First-principles data

Crystal & Symmetry & Theory & Result \\
\hline
B6 Cl1 Na2 O10 Rb1 & #19 & r²SCAN & nearest neighbours (B–O) 1.35 Å; nearest neighbours (Na–O) 2.28 Å; nearest neighbours (Na–Cl) 2.73 Å; nearest neighbours (Rb–O) 2.97 Å \\
As2 Pt1 Rb2 S6 & #147 & r2SCAN+rVV10 & nearest neighbours (As–S) 2.27 Å; nearest neighbours (Pt–S) 2.40 Å; nearest neighbours (Rb–S) 3.34 Å \\
Hf$_3$Rh$_2$Ir intermetallic & #164 & r²SCAN & nearest neighbours (Hf–Rh) 2.75 Å; nearest neighbours (Hf–Ir) 2.82 Å \\
B2 Mg3 O8 Pd1 & #12 & r²SCAN & nearest neighbours (B–O) 1.34 Å; nearest neighbours (Pd–O) 2.01 Å; nearest neighbours (Mg–O) 2.03 Å \\
Mg$_2$Ag$_4$Au$_3$ intermetallic & #12 & r²SCAN & nearest neighbours (Mg–Au) 2.82 Å; nearest neighbours (Ag–Ag) 2.85 Å \\
cobalt zinc aluminum boride (Co$_5$Zn$_2$AlB$_2$) & #127 & r²SCAN & nearest neighbours (Co–B) 1.97 Å; nearest neighbours (Co–Al) 2.40 Å; nearest neighbours (Zn–B) 2.42 Å \\
cesium silver mercury chloride (Cs$_2$AgHgCl$_5$) & #36 & r2SCAN+rVV10 & nearest neighbours (Ag–Cl) 2.47 Å; nearest neighbours (Hg–Cl) 2.50 Å; nearest neighbours (Cs–Cl) 3.35 Å \\
palladium bismuth arsenide (Pd$_8$Bi$_2$As) & #12 & r²SCAN & nearest neighbours (Pd–As) 2.43 Å; nearest neighbours (Pd–Bi) 2.70 Å \\
Gd2S3-type Sc$_2$O$_3$ & - & r²SCAN & nearest neighbours (Sc–O) 2.05 Å \\
Y2ZrZn & P4/mmm & r²SCAN & nearest neighbours (Y–Zn) 3.09 Å; nearest neighbours (Y–Zr) 3.38 Å \\
potassium cobalt oxide (KCoO$_2$) & #129 & r2SCAN+U & nearest neighbours (Co–O) 1.73 Å; nearest neighbours (K–O) 2.70 Å \\
thallium cerium copper fluoride (TlCeCu$_2$F$_8$) & #97 & r2SCAN+U & nearest neighbours (Cu–F) 1.90 Å; nearest neighbours (Ce–F) 2.38 Å; nearest neighbours (Tl–F) 2.78 Å \\